Calculated properties

MgPdPtCu [Pmmm]
functional: r²SCAN
abs. cross section per particle volume (small sphere in water, 400–700 nm): 17 μm²/μm³
abs. cross section per particle volume (small sphere in water, 700–1350 nm): 6.4 μm²/μm³

LaScGe2 [Pnma, orthorhombic]
functional: r²SCAN
abs. cross section per particle volume (small sphere in water, 400–700 nm): 12 μm²/μm³
abs. cross section per particle volume (small sphere in water, 700–1350 nm): 6.2 μm²/μm³

Sc4Rh3Ge [Pmmm, orthorhombic]
functional: r²SCAN
abs. cross section per particle volume (small sphere in water, 400–700 nm): 20 μm²/μm³
abs. cross section per particle volume (small sphere in water, 700–1350 nm): 5.4 μm²/μm³

YPd8Cu4 [I4/mmm]
functional: r²SCAN
abs. cross section per particle volume (small sphere in water, 400–700 nm): 15 μm²/μm³
abs. cross section per particle volume (small sphere in water, 700–1350 nm): 5.2 μm²/μm³

Y2PdGa2 [C2/m]
functional: r²SCAN
abs. cross section per particle volume (small sphere in water, 400–700 nm): 25 μm²/μm³
abs. cross section per particle volume (small sphere in water, 700–1350 nm): 5.7 μm²/μm³

Ca2RhSn2 [C2/m]
functional: r²SCAN
abs. cross section per particle volume (small sphere in water, 400–700 nm): 22 μm²/μm³
abs. cross section per particle volume (small sphere in water, 700–1350 nm): 7.7 μm²/μm³

Ca2In17 [R-3m]
functional: r²SCAN
abs. cross section per particle volume (small sphere in water, 400–700 nm): 8.4 μm²/μm³
abs. cross section per particle volume (small sphere in water, 700–1350 nm): 1.7 μm²/μm³

CaNbGe3 [P6_3/mmc, hexagonal]
functional: r²SCAN
abs. cross section per particle volume (small sphere in water, 400–700 nm): 12 μm²/μm³
abs. cross section per particle volume (small sphere in water, 700–1350 nm): 4.5 μm²/μm³